Computed values

| compound | space group | system | theory | result |
|---|---|---|---|---|
| ordered Hg0.2Zn0.8Te | I-4m2, no. 119 | at 4 GPa | DFT (LDA) | calculated minimum direct energy gap 0.710 eV |
| O3 Si1 Sr1 | Pm-3m, no. 221 | (001) in-plane biaxial strain of -0.5% | r²SCAN0 | calculated minimum direct energy gap 7.088 eV; E_strain 0.686 meV per atom; average in-plane stress (tensile positive) -2.006 GPa |
| In2Al3AsSb4 | Cm | - | rSCAN | calculated minimum direct energy gap 0.887 eV |
| Ra2CaWO6 | Fm-3m | (110) surface, 9.0 Å film | hybrid DFT (HSE06) | calculated minimum direct energy gap 3.548 eV |